First-principles data

LaRhGe (P4/nmm) by BLYP -> cell volume 140.6 Å³, number of atoms in the cell 6, volume per atom 23.43 Å³
ZnAlAsSe (R3m) by r2SCAN -> cell volume (hexagonal axes, 12 atoms) 273.0 Å³
TaNi2Al3 (P4/mmm) by r2SCAN -> cell volume (6 atoms) 79.63 Å³, volume per atom 13.27 Å³
V3W2Al (P4/mmm, no. 123) by HISS -> cell volume (Z = 1) 84.81 Å³, volume per atom 14.13 Å³
Mo3Cu2Al3 (P3m1, no. 156) by EAM (force field) -> cell volume (Z = 1) 132.7 Å³
ErV4GeSi (Pnnm, no. 58) by PBE -> cell volume (Z = 4) 460.3 Å³, volume per atom 16.44 Å³
Ba3Pd2Au2 (Immm, no. 71) by r2SCAN -> cell volume 419.4 Å³, number of formula units Z 2
Ta6GaAl (Pm-3) by PET-OMat-S (machine-learned potential) -> cell volume 140.6 Å³, number of formula units Z 1
In2S2Te (R3m, no. 160) by LDA -> cell volume (hexagonal axes, 15 atoms) 357.0 Å³
Tl3TaSe4 (I-43m) by r²SCAN+rVV10 -> cell volume (Z = 2) 488.0 Å³
TiNb3S6 (P6_322, no. 182) by PBE -> cell volume 363.6 Å³, number of formula units Z 2
Pt9AuSn2 (P4/mmm, no. 123) by PBEsol -> cell volume (12 atoms) 190.5 Å³
Ti2Be3Zn (R-3m, no. 166) by r2SCAN -> cell volume (hexagonal axes) 215.6 Å³, number of formula units Z 3
Zr2InC MAX phase by revTPSS -> cell volume (8 atoms) 144.6 Å³
Y2Ge (Pnnm, no. 58) by r2SCAN -> cell volume 976.3 Å³, number of atoms in the cell 36
SnCuO2 (Cm, no. 8) by rVV10 -> cell volume 247.0 Å³, number of formula units Z 4, volume per atom 15.43 Å³